Calculated properties

When CaCu2O4 in I4_1/a is calculated with r2SCAN, at 300 K with vibrations, the V(300 K) from r2SCAN with phonon contributions is 11.06 Å^3/atom.